Computed values

formula & symmetry & system & method & result \\
\hline
Bi3Te4 & R-3m & (0001) surface & r2SCAN+rVV10 & surface energy γ 0.17 J/m2 \\
NiSiP$_2$ & P-4m2, no. 115 & neutral silicon on the phosphorus site (Si$_{P}$), periodic cell with 32 atoms & PBEsol+DMFT & largest persistent d-electron local moment in the paramagnet 0.087 μ_B; max. d-shell μ$_{inst}$ 1.021 μ_B \\